DFT results

DFT-LDA predicts that Sn2SSe in Cm has a conventional cell volume of 780.2 Å³ and a number of formula units Z of 8.